With r²SCAN, we obtain for Ti₇Sn₃O₂₀ in #65 an E_form of -2.9 eV/atom.
With r²SCAN+rVV10, we obtain for P63/mmc Zr2N2S(0001) on Fd-3m Ge(111) a W_sep of 0.823 J/m^2, a d_min (film–substrate) of 2.02 angstrom and a dipole potential step across the interface of -0.353 eV.